Computed values

According to r2SCAN+rVV10, Li₆AcSb₃ [Immm, orthorhombic] has a calculated smallest direct band-gap energy Eg,dir of 1.11 eV.

According to r2SCAN, K₃As₂Te₄ [P2₁/c, monoclinic] has a calculated smallest direct band-gap energy Eg,dir of 1.49 eV.

At the HSE06 level, ordered ZrI₁.₅Br₁.₅ [P6̄2m, hexagonal] shows a calculated smallest direct band-gap energy Eg,dir of 1.10 eV, a calculated energy gap including spin-orbit interaction of 0.84 eV and a calculated smallest direct gap including spin–orbit coupling (SOC) of 1.08 eV.

At the GW (G0W0 from r2SCAN) level, tetragonal NaAlH₄ shows a calculated smallest direct band-gap energy Eg,dir of 7.64 eV, a renormalisation factor Z at the valence-band maximum of 0.79 and a quasiparticle weight at the conduction band minimum of 0.84.

At the r2SCANh level, α-BiFeO₃ shows a calculated smallest direct band-gap energy Eg,dir of 3.27 eV.

At the r2SCAN+rVV10 level, CsCrSnSe4 [Pm] shows a calculated smallest direct band-gap energy Eg,dir of 1.16 eV and a calculated energy gap including spin-orbit interaction of 0.70 eV.

At the HSE06 level, Rb₂TlPuCl₆ [P2₁/c, monoclinic] shows a calculated smallest direct band-gap energy Eg,dir of 3.62 eV.

According to HSE06, Cs₂IrBr₆ [Fm3̄m, cubic] has a calculated smallest direct band-gap energy Eg,dir of 1.25 eV.